Simulation summary

DFT-r2SCAN run on Sr2NiIrAl4 (Amm2) finished: reflectivity (450 nm) = 37 %, reflectivity (550 nm) = 47 %, reflectivity (633 nm) = 54 %, reflectivity (650 nm) = 55 %
r²SCAN+rVV10 with HSE06 band edges run on PbBrF(001)/AgInTe2(001) finished: VBO (PbBrF relative to AgInTe2) = -1.86 eV, CBO (PbBrF relative to AgInTe2) = 0.609 eV
DFT-r2SCAN run on RhAsSe (P213) finished: Se 4p PDOS per atom integrated over occupied states = 4.2, centre of gravity of the occupied Se 4p states with respect to the top of the valence band = -3.75 eV
r²SCAN+rVV10 run on triclinic C8H7N3O4 (No. 2) finished: C 2p PDOS per atom integrated over occupied states = 2.3, centre of gravity of the occupied C 2p states with respect to the top of the valence band = -6.12 eV, H 1s PDOS per atom integrated over occupied states = 0.5, centre of gravity of the occupied H 1s states with respect to the top of the valence band = -7.61 eV, O 2p PDOS per atom integrated over occupied states = 4.7, centre of gravity of the occupied O 2p states with respect to the top of the valence band = -4.57 eV
r²SCAN+rVV10 with HSE06 band edges run on ScSbTe3 (Pnma), Eu on Sb's site (remark: further charges may be stable) finished: unpaired-spin count for q = 0 = 6, unpaired-spin count for q = -1 = 7
r²SCAN with HSE06 band edges run on orthorhombic Cd2BeO3 (No. 36), O self-interstitial (O_{i}) finished: emission FWHM at 300 K for electron capture in charge state +1 = 0.63 eV
DFT-r2SCAN run on orthorhombic Ba4InIrO8 (No. 65) finished: mean Ba on-site force constant = 102 N/m, mean In on-site force constant = 279 N/m, mean Ir on-site force constant = 637 N/m, mean O on-site force constant = 144 N/m
DFT-r2SCAN run on tetragonal LaPtGeSi2 (No. 107) finished: Ge NQCC (absolute value) = 17.9 MHz, maximum germanium nuclear quadrupole resonance (NQR) frequency = 2.98 MHz, electric field gradient V_zz at Si = 4.37 ×10²¹ V/m²